Simulation summary

Compound, Space group, Theory, Remark, Lowest plasmon excitation energy (polarization-averaged or polarized along the best-conducting direction) [eV]
PtTe, P63/mmc, "r2SCAN+rVV10, for the best-conducting or the mean polarisation", above a zero of ε1 at 3.08 eV that is too damped to count, 12.80